Computed values

crystal & space group & functional & result \\
\hline
NiGaAlO4 & Imma & r²SCAN+U & shear modulus 105 GPa; Young's modulus 272 GPa; Poisson ratio 0.29; density 5.39 g/cm³; hydrostatic bulk modulus 219 GPa; universal anisotropy index 0.42 \\
Y2Sn3 & P-1 & r²SCAN & mean Bader basin volume (Y) 17.8 Å³; mean Bader basin volume (Sn) 32.4 Å³ \\